Simulation summary

| Compound | Space group | Functional | Result |
|---|---|---|---|
| NaLiScSbS4 | P2/m | HSE06 | volume of the conventional unit cell 161.7 Å³; number of atoms in the cell 8 |
| MgTaRh2 | Fm-3m | r²SCAN | volume of the conventional unit cell 244.2 Å³; number of atoms in the cell 16 |
| CaNi2Pd2In6 | Amm2 | r²SCAN | volume of the conventional unit cell 433.5 Å³; number of formula units Z 2 |
| Co6SiGe | Fm-3m | HSE12s | volume of the conventional unit cell 392.9 Å³; number of formula units Z 4; volume per atom 12.28 Å³ |
| SnGe5C2 | R3m | HSE06 | volume of the conventional unit cell (hexagonal axes) 446.6 Å³; number of atoms in the cell 24 |
| Ba3TeO4Cl2 | Amm2 | r²SCAN | volume of the conventional unit cell 462.8 Å³; number of atoms in the cell 20 |
| Zn5Be4Fe3Si6O24 | P1 | r2SCAN+U | volume of the conventional unit cell (Z = 1) 468.3 Å³; volume per atom 11.15 Å³ |
| B3 BeS | - | AFQMC | volume of the conventional unit cell (Z = 4) 114.6 Å³ |
| CsKNaP | P-3m1 | HSE06 | volume of the conventional unit cell 294.8 Å³; number of atoms in the cell 8 |
| La(CN2)Cl | P2_1/m | PBE | volume of the conventional unit cell 163.2 Å³; number of atoms in the cell 10 |
| LiBaBiI3Cl3 | P1 | r²SCAN | volume of the conventional unit cell (9 atoms) 321.3 Å³; volume per atom 35.70 Å³ |
| VCrCo6 | P-6m2 | r²SCAN | volume of the conventional unit cell (Z = 1) 87.60 Å³; volume per atom 10.95 Å³ |
| ordered Cd0.5Zn0.5S | P3m1 | Stillinger-Weber (force field) | volume of the conventional unit cell (16 atoms) 354.4 Å³; volume per atom 22.15 Å³ |
| W2Mo3Te6Cl6 | P1 | r2SCAN+rVV10 | volume of the conventional unit cell (17 atoms) 424.0 Å³; volume per atom 24.94 Å³ |
| Ru2Pt7 | P-31m | HSE06 | volume of the conventional unit cell 132.3 Å³; number of formula units Z 1; volume per atom 14.70 Å³ |
| Nb3Ta4Mo | P4/mmm | r²SCAN | volume of the conventional unit cell (8 atoms) 141.3 Å³; volume per atom 17.66 Å³ |